{"formula": "Ca3Fe2B4C4P2", "sg": "Ccce", "xc": "r2SCAN", "unit-cell volume (Z = 4) [Å³]": 748.2}
{"formula": "CdSiSb2", "sg": "I-42d", "xc": "mBEEF", "unit-cell volume (Z = 4) [Å³]": 480.1}
{"formula": "Sc3Au2Ga", "sg": "P4/mmm, no. 123", "xc": "PBEsol", "conventional cell volume (6 atoms) [Å³]": 112.2}
{"formula": "NaCl-type LaTe", "xc": "HSEsol", "volume of the conventional unit cell (8 atoms) [Å³]": 261.7, "volume per atom [Å³]": 32.71}
{"formula": "Cu2Te2Se", "sg": "P-1, no. 2", "xc": "r2SCAN", "volume of the unit cell (Z = 2) [Å³]": 243.8}
{"formula": "Sr6AgPt", "sg": "R-3, no. 148", "xc": "r2SCAN", "cell volume V (hexagonal axes) [Å³]": 1086, "number of formula units Z": 3, "volume per atom [Å³]": 45.25}
{"formula": "InAl2P2Sb", "sg": "Cm, no. 8", "xc": "r2SCAN", "unit-cell volume [Å³]": 597.8, "number of atoms in the cell": 24}
{"formula": "YAcNb2O8", "sg": "I-4, no. 82", "xc": "r2SCAN", "volume of the conventional unit cell (Z = 2) [Å³]": 331.4}
{"formula": "PbY2ZrO6", "sg": "R3", "xc": "r2SCAN", "conventional cell volume (hexagonal axes, Z = 3) [Å³]": 436.2, "volume per atom [Å³]": 14.54}
{"formula": "Be", "sg": "P63/mmc, no. 194", "xc": "rev-vdW-DF2", "unit-cell volume (2 atoms) [Å³]": 15.74}
{"formula": "LiSm2YTe5", "sg": "C2/m, no. 12", "xc": "r2SCAN+rVV10", "volume of the conventional unit cell [Å³]": 3542, "number of atoms in the cell": 108}
{"formula": "Pd3Pt2Cu6", "sg": "R-3m, no. 166", "xc": "r2SCAN", "conventional cell volume (hexagonal axes) [Å³]": 439.2, "number of formula units Z": 3}
{"formula": "SiGe", "sg": "P-6m2", "xc": "GFN1-xTB (tight binding)", "unit cell volume [Å³]": 92.72, "number of formula units Z": 2, "volume per atom [Å³]": 23.18}
{"formula": "Pt3Pd5", "sg": "I-4m2, no. 119", "xc": "BEEF-vdW", "conventional cell volume [Å³]": 252.1, "number of atoms in the cell": 16, "volume per atom [Å³]": 15.75}
{"formula": "La3Pt2Si4", "sg": "C2/m, no. 12", "xc": "r2SCAN+SOC", "unit cell volume (18 atoms) [Å³]": 400.3, "volume per atom [Å³]": 22.24}
{"formula": "BaCu2SnS4", "sg": "I222, no. 23", "xc": "PBEsol", "conventional cell volume [Å³]": 370.4, "number of formula units Z": 2}
{"formula": "In2GaPSb2", "sg": "P-4m2", "xc": "r2SCAN", "cell volume (12 atoms) [Å³]": 357.3}
{"formula": "CoAl2", "sg": "I4/mmm, no. 139", "xc": "PET-OMAD-S (machine-learned potential)", "volume of the unit cell [Å³]": 75.42, "number of formula units Z": 2}
{"formula": "TaIn31Sn16S16", "sg": "P1, no. 1", "xc": "r2SCAN+rVV10", "cell volume [Å³]": 1935, "number of formula units Z": 1}
{"formula": "AgAl5", "sg": "C2/m, no. 12", "xc": "MACE-MPA-0 (machine-learned potential)", "unit-cell volume (Z = 2) [Å³]": 200.4, "volume per atom [Å³]": 16.70}
{"formula": "Mn6Co5Ga", "sg": "P3m1, no. 156", "xc": "r2SCAN", "unit cell volume [Å³]": 143.2, "number of formula units Z": 1}
{"formula": "MnCmO3", "sg": "Pnma", "xc": "r2SCAN", "cell volume V (20 atoms) [Å³]": 237.4}
{"formula": "Sr2Ir5B4", "sg": "Fmmm, no. 69", "xc": "r2SCAN", "cell volume [Å³]": 635.4, "number of atoms in the cell": 44, "volume per atom [Å³]": 14.44}
{"formula": "Pd9NiAg2", "sg": "P4/mmm, no. 123", "xc": "EAM (force field)", "unit cell volume (12 atoms) [Å³]": 177.5}